DFT results

Compound & Space group & Functional & Result \\
\hline
HfPt$_2$Zn & I4/mmm & DFT-r2SCAN & volume of the unit cell 127.0 Å³; number of formula units Z 2 \\
Zr$_2$Nb$_6$MoPb & P4/mmm & DFT-r2SCAN & unit cell volume 195.4 Å³; number of formula units Z 1 \\
AuCoS$_2$ & R$\bar{3}$m & SevenNet-l3i5 (machine-learned potential) & unit cell volume (hexagonal axes) 207.9 Å³; number of formula units Z 3 \\
ZrRhSn & Cm & DFT-r2SCAN & unit cell volume 245.3 Å³; number of atoms in the cell 12 \\
YbLuGa$_4$Al$_2$ & P4/mmm & DFT-r2SCAN & unit-cell volume (8 atoms) 144.2 Å³; volume per atom 18.03 Å³ \\
ZnSiN2 & R3m & DFT-PBEsol & volume of the conventional unit cell (hexagonal axes) 125.5 Å³; number of atoms in the cell 12; volume per atom 10.46 Å³ \\
CdBrF & Pnma & HSEsol & cell volume V (Z = 4) 274.1 Å³; volume per atom 22.84 Å³ \\
BaCu$_2$TiS$_4$ & Ama2 & r2SCAN+rVV10 & unit cell volume (Z = 4) 693.1 Å³ \\
CTe2 & P42/mnm & DFT (LDA) & unit cell volume 194.5 Å³; number of formula units Z 2 \\
Ti$_2$ZnSn & Pmmm & DFT-r2SCAN & unit cell volume (Z = 1) 68.53 Å³; volume per atom 17.13 Å³ \\
Ta$_2$Nb$_4$GaAl$_3$ & Amm2 & r2SCAN+rVV10 & volume of the unit cell (20 atoms) 335.2 Å³ \\
Sc$_6$N & P$\bar{3}$1m & MACE-MPA-0 (machine-learned potential) & volume of the conventional unit cell 147.7 Å³; number of atoms in the cell 7 \\
Cs$_2$MnSnTe$_4$ & Fddd & DFT-PBEsol & unit cell volume 2527 Å³; number of atoms in the cell 64 \\
Li14MnCoO9 & P3 & PBE+U & conventional cell volume (25 atoms) 237.2 Å³ \\
K$_6$NiC$_8$ & I4/mmm & r2SCAN+rVV10 & unit cell volume (Z = 2) 779.1 Å³ \\
LaRhGe & I4$_1$md & DFT-r2SCAN & cell volume 271.6 Å³; number of formula units Z 4 \\